formula & symmetry & functional & result \\
\hline
Au4InSr2Zn3 & P-4m2, no. 115 & DFT (r2SCAN) & avg. Bader vol. (Sr) 19.4 Å3; avg. Bader vol. (Au) 28.2 Å3; avg. Bader vol. (Zn) 16.1 Å3; avg. Bader vol. (In) 22.1 Å3 \\
F12Fe3Rb4 & C2/m, no. 12 & r2SCAN+U & avg. Bader vol. (Rb) 22.7 Å3; avg. Bader vol. (Fe) 8.2 Å3; avg. Bader vol. (F) 14.2 Å3 \\